When tetragonal TbRhIn5 (#123) is calculated with DFT-r2SCAN (remark: 4f moments left out), the M_tot is 0.00 μB per formula unit.

When orthorhombic Tc2MnB3 (#62) is calculated with DFT-r2SCAN, the net moment m per formula unit is 0.00 μ_B.

When tetragonal Y2CuSb4 (#129) is calculated with r²SCAN+rVV10, the magnetic moment is 0.00 μB per formula unit.

When Y3PN5 (I4/mcm) is calculated with DFT-r2SCAN, the net moment is 0.76 μB/formula unit.

We ran DFT-r2SCAN on cubic Mg4RhPd (#216) and found that its net magnetic moment is 0.00 μB/formula unit.

When monoclinic As2TeO8 (#14) is calculated with r²SCAN+rVV10, the total spin moment per formula unit is 0.00 μB.

We ran TM on tetragonal Mn2RuGa (#123) and found that its magnetic moment is 0.00 μB/formula unit.

When CsSbF6 (R-3) is calculated with DFT-r2SCAN, the magnetic moment per formula unit is 0.00 μB.

When orthorhombic FrAuNpTe3 (#63) is calculated with r²SCAN+rVV10, the total spin moment is 0.00 μB per formula unit.

We ran WC on trigonal KLuFeCl6 (#149) (remark: another spin order may be lower) and found that its total magnetic moment is 4.00 μB/formula unit.

We ran r²SCAN+rVV10 on orthorhombic K2Sn2O3 (#59) and found that its total spin moment is 0.00 μB per formula unit.

We ran RPBE on cubic perovskite rubidium manganese fluoride (remark: in its own antiferromagnetic order) and found that its magnetic moment per formula unit is 0.00 μB.

We ran DFT-PBEsol on tetragonal TaNi2 (#139) and found that its total spin moment is 0.00 μB/formula unit.

When orthorhombic Li4CuGa2SbS8 (#31) is calculated with r²SCAN+rVV10, the magnetic moment is 0.00 μB per formula unit.

When tetragonal YTi2Mn3 (#123) is calculated with DFT-PBEsol (remark: another spin order may be lower), the M_tot is 3.52 μB per formula unit.

We ran r²SCAN+rVV10 on rhombohedral Ba2PbB6O12 (#148) and found that its net moment per formula unit is 0.00 μB.

We ran DFT-r2SCAN on CsTl3F4 (R3m) and found that its net moment is 0.00 μB/formula unit.

We ran r²SCAN+U on NaCoF4 (P21/c) and found that its magnetic moment is 0.00 μB per formula unit.

When monoclinic LiCdAlTe3 (#8) is calculated with DFT-HSE06, the magnetic moment per formula unit is 0.00 μB.

We ran DFT-r2SCAN on tetragonal La5CuIn4 (#123) and found that its magnetic moment per formula unit is 0.29 μB.

We ran DFT-r2SCAN on orthorhombic Au5Co (#65) (remark: another spin order may be lower) and found that its magnetic moment is 1.93 μB/formula unit.

We ran optB86b-vdW on rhombohedral Zr2VMn (#166) and found that its net moment is 0.00 μB/formula unit.

When Fe3Co2Ni7 (Amm2) is calculated with DFT-PBEsol (remark: another spin order may be lower), the magnetic moment is 15.64 μB/formula unit.

When cubic Cr4NiGaS8 (#216) is calculated with DFT-PBEsol (remark: other calculations of this phase find no net moment), the net moment per formula unit is 10.65 μB.